Computed values

## monoclinic Fe(SO₄)(OH) (C2/c)
PBE results
volume of the conventional unit cell (32 atoms): 366.1 Å³

## TaPbSe2 (P-6m2)
PBEsol results
volume of the conventional unit cell: 94.95 Å³
number of atoms in the cell: 4

## Rb₃Cu₂HgF₉ (C2)
r2SCAN+U results
volume of the conventional unit cell (Z = 2): 460.2 Å³
volume per atom: 15.34 Å³

## CsTaO₂F₂ (P6̄2m)
r2SCAN+rVV10 results
volume of the conventional unit cell: 315.5 Å³
number of formula units Z: 3

## CsRb(N₃)₂ (P4/mcc)
r²SCAN results
volume of the conventional unit cell: 323.5 Å³
number of formula units Z: 2
volume per atom: 20.22 Å³

## KNbSe₂ (P6₃/mmc)
r²SCAN results
volume of the conventional unit cell (Z = 2): 183.5 Å³

## TaAl₃ (Imm2)
EAM (force field) results
remark: doubtful: it relaxed to a cell whose proportions differ from the given one's by over 8%
volume of the conventional unit cell: 139.7 Å³
number of formula units Z: 2

## SrFeCoSi₂ (F222)
r²SCAN results
volume of the conventional unit cell: 334.6 Å³
number of atoms in the cell: 20

## CuAg₂O (C2/m)
r²SCAN results
volume of the conventional unit cell: 219.5 Å³
number of atoms in the cell: 16
volume per atom: 13.72 Å³

## GeS (P6₃/mmc)
LDA results
volume of the conventional unit cell (4 atoms): 75.10 Å³
volume per atom: 18.77 Å³

## Cd2Zn3O5 (I-4m2)
MACE-MPA-0 (machine-learned potential) results
volume of the conventional unit cell: 281.6 Å³
number of formula units Z: 2

## Ca₂SmMgN₃ (P4/mmm)
r²SCAN results
volume of the conventional unit cell: 116.5 Å³
number of formula units Z: 1

## Pb₂ZrSnSe₆ (Cm)
r²SCAN results
volume of the conventional unit cell: 678.5 Å³
number of formula units Z: 2

## CuMgGe₃N₅ (Cmcm)
r²SCAN results
volume of the conventional unit cell (40 atoms): 504.4 Å³

## BaZn₃O₄ (P2₁)
r²SCAN results
volume of the conventional unit cell: 448.6 Å³
number of formula units Z: 4

## YCu₅S₄ (Pnma)
r2SCAN+rVV10 results
volume of the conventional unit cell: 668.4 Å³
number of formula units Z: 4

## ScBiSe (P4/nmm)
r²SCAN results
volume of the conventional unit cell (Z = 2): 154.1 Å³
volume per atom: 25.68 Å³

## Mo₃Ge (Pm3̄m)
MACE-MPA-0 (machine-learned potential) results
volume of the conventional unit cell: 60.31 Å³
number of atoms in the cell: 4

## Sr₂ZnCd₃Ge₂Si₂ (C2)
PBEsol results
volume of the conventional unit cell: 433.4 Å³
number of formula units Z: 2

## ZnSb₂ (Pa3̄)
PBEsol results
volume of the conventional unit cell (12 atoms): 287.4 Å³
volume per atom: 23.95 Å³

## CdZn₃S₂Te₂ (R3m)
PET-MAD-S 1.6 (machine-learned potential) results
volume of the conventional unit cell (hexagonal axes): 606.0 Å³
number of formula units Z: 3
volume per atom: 25.25 Å³

## LiUOsO₆ (P3̄1c)
r2SCAN+U results
volume of the conventional unit cell: 207.0 Å³
number of atoms in the cell: 18
volume per atom: 11.50 Å³

## Ta₂Ru₅Ge (Pbam)
r²SCAN results
volume of the conventional unit cell (Z = 2): 232.3 Å³
volume per atom: 14.52 Å³

## Mg₂ZnC₃N₆ (C2/m)
HSE06 results
volume of the conventional unit cell (Z = 2): 260.6 Å³
volume per atom: 10.86 Å³

## AgSbSSe (R3m)
LDA results
volume of the conventional unit cell (hexagonal axes): 312.7 Å³
number of formula units Z: 3

## ScZrZnCd (I4/mmm)
r²SCAN results
volume of the conventional unit cell: 321.2 Å³
number of atoms in the cell: 16
volume per atom: 20.08 Å³

## Hf₂Mo₃Re (R3̄m)
PBE results
volume of the conventional unit cell (hexagonal axes): 322.6 Å³
number of atoms in the cell: 18
volume per atom: 17.92 Å³

## Co₅PbGe (P4/mmm)
PBEsol results
volume of the conventional unit cell (7 atoms): 91.14 Å³

## SiCO4 (P4/nbm)
PBE results
volume of the conventional unit cell (Z = 2): 83.54 Å³

## InI₂Br (I4/mmm)
r2SCAN+rVV10 results
volume of the conventional unit cell: 294.5 Å³
number of atoms in the cell: 8

## Nb₃AlC (Pm3̄m)
LAK results
volume of the conventional unit cell: 80.99 Å³
number of formula units Z: 1

## Ga₂S₃ (I4₁md)
PET-OMat-S+D3(BJ) (machine-learned potential) results
volume of the conventional unit cell (Z = 4): 479.0 Å³
volume per atom: 23.95 Å³